Simulation summary

crystal	symmetry	system	theory	result
HfTaSi	Ima2	-	PBEsol	longitudinal speed of sound in a polycrystal 5.239 km/s; transverse speed of sound in a polycrystal 3.116 km/s; elastic Debye temperature 400.6 K
delta-TiH2	-	-	r²SCAN	density of states within about 0.2 eV of the Fermi level 0.555 states/eV per atom; mean Fermi velocity 1.968 10⁵ m/s
CdHg2ZnS4	Cm	+3% [010]/[100] shear strain	PBE	energy relative to the unstrained cell 0.972 meV/atom; shear stress 0.422 GPa
LaPdHg	P-62m	-	PBEsol	logarithmic mean energy of the phonons that couple 9.1 meV; London penetration depth without defects 69 nm; coherence length without defects 726 nm; product of λ and the phonons' mean square energy 53 meV²